We ran r2SCAN on Mg3HfZn4 (No. 139) and found that its ⟨V_Bader⟩(Mg) is 6.3 Å3, its ⟨V_Bader⟩(Hf) is 17.5 Å3 and its ⟨V_Bader⟩(Zn) is 25.5 Å3.

We ran r2SCAN+rVV10 on RbCuCl4 (P21/c) and found that its ⟨V_Bader⟩(Rb) is 26.6 Å3, its ⟨V_Bader⟩(Cu) is 12.7 Å3 and its ⟨V_Bader⟩(Cl) is 30.1 Å3.